At the r2SCAN level, InZnAu₄Sr (I4̄m2, No. 119) shows a unit cell volume of 283.1 Å³ and a number of formula units Z of 2.
At the PBEsol+D3 level, Zn₂CdMgO₄ (P1, No. 1) shows a unit cell volume of 212.2 Å³ and a number of formula units Z of 2.
At the MACE-MPA-0 (machine-learned potential) level, ScCaSe₂ (R3̄m, No. 166) shows a unit-cell volume (hexagonal axes, 12 atoms) of 277.5 Å³ and a volume per atom of 23.13 Å³.
At the PBEsol level, Sr3In2As4 (C2/m) shows a unit cell volume (18 atoms) of 529.1 Å³.
According to r2SCAN, ZnCdGeSe₄ (I4̄, No. 82) has a volume of the unit cell (14 atoms) of 360.2 Å³.
According to EAM (force field), Al₃Fe₂ (P3̄m1, No. 164) has a cell volume of 80.36 Å³, a number of formula units Z of 1 and a volume per atom of 16.07 Å³.
At the r2SCAN level, ZnPd₃La₂As₄ (P4̄m2, No. 115) shows a unit-cell volume (Z = 1) of 198.8 Å³.
According to r2SCAN+rVV10, Ti₁₁Hf₅O₃₂ (I4̄m2, No. 119) has a volume of the unit cell of 1164 Å³ and a number of formula units Z of 2.
At the r2SCAN+rVV10 level, SnO₂H₂ (Fdd2, No. 43) shows a unit cell volume of 474.8 Å³ and a number of formula units Z of 8.
According to PBE, A-type Lu2O3 (P-3m1) has a cell volume of 63.41 Å³, a number of atoms in the cell of 5 and a volume per atom of 12.68 Å³.
According to r2SCAN+rVV10+SOC, PtIrZr₂Si₂ (Pmn2₁, No. 31) has a unit cell volume (12 atoms) of 192.4 Å³.
At the SevenNet-0 (machine-learned potential) level, AlLaO₃ (I4/mcm, No. 140) shows a cell volume of 222.7 Å³, a number of atoms in the cell of 20 and a volume per atom of 11.13 Å³.
According to MACE-MPA-0 (machine-learned potential), Ru₅V₃ (Pbam, No. 55) has a cell volume of 220.1 Å³ and a number of atoms in the cell of 16.
According to optB86b-vdW, BiAl₂Sb (I4̄2d, No. 122) has a unit cell volume (Z = 4) of 495.7 Å³.
According to r2SCAN+rVV10, PrAsSe (P4/nmm) has a unit cell volume of 146.2 Å³ and a number of formula units Z of 2.
At the PBEsol level, CsGeP (P3m1, No. 156) shows a volume of the conventional unit cell of 84.01 Å³, a number of formula units Z of 1 and a volume per atom of 28.00 Å³.
At the PET-MAD-S 1.6+D3(BJ) (machine-learned potential) level, Mg₄TeS₃ (Amm2, No. 38) shows a unit cell volume of 410.8 Å³, a number of atoms in the cell of 16 and a volume per atom of 25.68 Å³.
At the r2SCAN level, FeTa₄P (I422, No. 97) shows a cell volume (Z = 2) of 187.1 Å³.
At the PET-OMat-S (machine-learned potential) level, Ga₂B₂Sb₃P (Fmm2, No. 42) shows a unit-cell volume of 688.7 Å³ and a number of atoms in the cell of 32.
According to TPSS, MoNbTiN₃ (Imm2, No. 44) has a conventional cell volume of 123.4 Å³ and a number of atoms in the cell of 12.
According to r2SCAN, YLaSr₂O₈ (Cm, No. 8) has a cell volume V of 370.0 Å³ and a number of atoms in the cell of 24.
At the r2SCAN level, monoclinic AlLi₃F₆ shows a volume of the conventional unit cell (Z = 12) of 1150 Å³.
At the HSE06 level, GaZnPtRh (Pmmm, No. 47) shows a volume of the conventional unit cell (4 atoms) of 55.67 Å³ and a volume per atom of 13.92 Å³.
At the SCAN level, SnF₄ (I4/mmm, No. 139) shows a conventional cell volume of 129.0 Å³ and a number of formula units Z of 2.